Simulation summary

crystal  space group  experiment  theory  K0 [GPa]
LaY₅As₆  C2/m, No. 12  -  r²SCAN+rVV10  81
rutile GeO2  P42/mnm  bulk modulus 250 GPa (rutile type)  B3LYP  229